{"formula": "La2Au2Zn3", "sg": "C2/m, no. 12", "xc": "r2SCAN", "imaginary part of the dielectric constant due to interband transitions at 3 eV": 8.9, "imaginary part of the dielectric constant due to interband transitions at 5 eV": 6.9}
{"formula": "Cu2Al5", "sg": "C2/c, no. 15", "xc": "r2SCAN", "imaginary part of the dielectric constant due to interband transitions at 0.5 eV": 111, "imaginary part of the dielectric constant due to interband transitions at 0.75 eV": 104, "imaginary part of the dielectric constant due to interband transitions at 1 eV": 82, "imaginary part of the dielectric constant due to interband transitions at 1.25 eV": 61, "imaginary part of the dielectric constant due to interband transitions at 1.5 eV": 51, "imaginary part of the dielectric constant due to interband transitions at 2 eV": 40}